First-principles data

1. BiCdS2Br [C2/m], Pb on Bi's site: r2SCAN with HSE06 band edges (remark: further charges may be stable) charge-state transition level (-/+) referenced to the VBM 0.40 eV, charge-state transition level (-/+) under the CBM 2.18 eV